With DFT-r2SCAN, we obtain for hexagonal CaGa$_2$As$_2$ (P6$_3$/mmc) (T = 300 K) a phonon frequency below which 50% of the heat is carried for a grain size of 100 nm of 81 cm⁻¹ and a phonon frequency below which 90% of the heat is carried for a grain size of 100 nm of 165 cm⁻¹.

Calculations on Ba2BiFeS5 (Pnma) (at 600 K) with r2SCAN+rVV10 yield a phonon frequency below which 50% of the heat is carried for a grain size of 100 nm of 32 cm⁻¹ and a phonon frequency below which 90% of the heat is carried for a grain size of 100 nm of 81 cm⁻¹.

With r2SCAN+U, we obtain for triclinic InV$_2$O$_6$ (P-1) (T = 600 K) a phonon frequency below which 50% of the heat is carried for a grain size of 100 nm of 78 cm⁻¹ and a phonon frequency below which 90% of the heat is carried for a grain size of 100 nm of 438 cm⁻¹.

With DFT-r2SCAN, we obtain for cubic CrTeS (F-43m) (T = 600 K) a phonon frequency below which 50% of the heat is carried for a grain size of 100 nm of 29 cm⁻¹ and a phonon frequency below which 90% of the heat is carried for a grain size of 100 nm of 83 cm⁻¹.